Calculated properties

Task: estimate the r2SCAN+rVV10 result for tantalum(IV) selenide (TaSe$_2$) (space group Fmm2).
Answer: mean Bader charge (Ta) 1.64 e and mean Bader charge (Se) -0.82 e

Q: What does r2SCAN+U give for NpPu$_4$O$_{10}$ (space group I4/m)?
A: The mean Bader charge (Np) is 2.57 e, the mean Bader charge (Pu) is 2.51 e and the mean Bader charge (O) is -1.26 e.

Q: What does r2SCAN+rVV10 give for C$_{10}$H$_{10}$N$_4$O$_6$Zn (space group P2$_1$/c)?
A: The mean Bader charge (Zn) is 1.38 e, the mean Bader charge (C) is 0.57 e, the mean Bader charge (O) is -1.26 e, the mean Bader charge (N) is -0.71 e and the mean Bader charge (H) is 0.33 e.

Task: estimate the DFT-r2SCAN result for Mg$_4$Pt$_2$Ag$_3$ (space group C2/m).
Answer: mean Bader charge (Mg) 1.59 e, mean Bader charge (Pt) -2.10 e and mean Bader charge (Ag) -0.72 e

Task: estimate the DFT-r2SCAN result for TiNbPd6 (space group P4/mmm).
Answer: mean Bader charge (Ti) 1.53 e, mean Bader charge (Nb) 1.45 e and mean Bader charge (Pd) -0.50 e

Task: estimate the DFT-r2SCAN result for MgAu$_{11}$ (space group Cmmm).
Answer: mean Bader charge (Mg) 1.66 e and mean Bader charge (Au) -0.15 e

Q: What does r2SCAN+rVV10 give for Cs9InO4 (space group I4/mcm)?
A: The mean Bader charge (Cs) is 0.43 e, the mean Bader charge (In) is 1.63 e and the mean Bader charge (O) is -1.39 e.

Q: What does DFT-r2SCAN give for Ca$_2$Zn$_4$SnGe$_3$ (space group P$\bar{4}$m2)?
A: The mean Bader charge (Ca) is 1.43 e, the mean Bader charge (Zn) is 0.02 e, the mean Bader charge (Sn) is -0.30 e and the mean Bader charge (Ge) is -0.88 e.

Task: estimate the DFT-r2SCAN result for Y$_3$BiO$_3$ (space group C2/m).
Answer: mean Bader charge (Y) 2.06 e, mean Bader charge (Bi) -1.73 e and mean Bader charge (O) -1.49 e

Task: estimate the r2SCAN+rVV10 result for La3YBi3 (space group P213).
Answer: mean Bader charge (La) 1.26 e, mean Bader charge (Y) 1.47 e and mean Bader charge (Bi) -1.75 e

Q: What does DFT-r2SCAN give for Y$_2$Nb$_3$Ge$_4$ (space group P2$_1$/c)?
A: The mean Bader charge (Y) is 1.56 e, the mean Bader charge (Nb) is 0.76 e and the mean Bader charge (Ge) is -1.35 e.

Q: What does DFT-r2SCAN give for ScInGe (space group Cmcm)?
A: The mean Bader charge (Sc) is 1.49 e, the mean Bader charge (In) is -0.12 e and the mean Bader charge (Ge) is -1.36 e.

Q: What does DFT-r2SCAN give for Na$_4$(O$_2$)$_3$ (space group Cc)?
A: The mean Bader charge (Na) is 0.89 e and the mean Bader charge (O) is -0.59 e.

Task: estimate the DFT-r2SCAN result for Ba$_2$Pt$_6$GaP (space group R$\bar{3}$m).
Answer: mean Bader charge (Ba) 1.38 e, mean Bader charge (Pt) -0.58 e, mean Bader charge (Ga) 0.68 e and mean Bader charge (P) 0.07 e

Q: What does DFT-r2SCAN give for Ag$_3$RuBr$_2$F$_6$ (space group C2/m)?
A: The mean Bader charge (Ag) is 0.65 e, the mean Bader charge (Ru) is 2.45 e, the mean Bader charge (Br) is -0.40 e and the mean Bader charge (F) is -0.60 e.

Task: estimate the DFT-r2SCAN result for CaScZn$_2$ (space group P4/mmm).
Answer: mean Bader charge (Ca) 1.27 e, mean Bader charge (Sc) 1.42 e and mean Bader charge (Zn) -1.35 e

Q: What does r2SCAN+rVV10 give for C$_6$H$_8$N$_{10}$O$_{11}$ (space group P$\bar{1}$)?
A: The mean Bader charge (C) is 0.96 e, the mean Bader charge (H) is 0.51 e, the mean Bader charge (O) is -0.57 e and the mean Bader charge (N) is -0.36 e.

Q: What does DFT-r2SCAN give for CaLa5In6 (space group Cmmm)?
A: The mean Bader charge (Ca) is 1.32 e, the mean Bader charge (La) is 1.19 e and the mean Bader charge (In) is -1.21 e.

Q: What does DFT-r2SCAN give for V$_3$SiC$_2$ (space group P6$_3$/mmc)?
A: The mean Bader charge (V) is 1.36 e, the mean Bader charge (Si) is -0.76 e and the mean Bader charge (C) is -1.66 e.

Q: What does DFT-r2SCAN give for Ag$_2$HgCdF$_8$ (space group F222)?
A: The mean Bader charge (Ag) is 1.28 e, the mean Bader charge (Hg) is 1.39 e, the mean Bader charge (Cd) is 1.55 e and the mean Bader charge (F) is -0.69 e.

Task: estimate the r2SCAN+rVV10 result for monoclinic Tl₂Ag₂UTe₄ (space group #12).
Answer: mean Bader charge (Tl) 0.50 e, mean Bader charge (Ag) 0.08 e, mean Bader charge (U) 1.75 e and mean Bader charge (Te) -0.73 e

Q: What does r2SCAN+U give for Ca$_2$GaMoO$_6$ (space group P2$_1$/c)?
A: The mean Bader charge (Ca) is 1.60 e, the mean Bader charge (Ga) is 2.03 e, the mean Bader charge (Mo) is 2.63 e and the mean Bader charge (O) is -1.31 e.

Task: estimate the DFT-r2SCAN result for quaternary Heusler TaFeCoAl.
Answer: mean Bader charge (Ta) 0.95 e, mean Bader charge (Fe) -1.28 e, mean Bader charge (Co) -1.32 e and mean Bader charge (Al) 1.65 e

Task: estimate the DFT-r2SCAN result for Ti$_2$RuIr (space group P4/mmm).
Answer: mean Bader charge (Ti) 1.50 e, mean Bader charge (Ru) -1.34 e and mean Bader charge (Ir) -1.66 e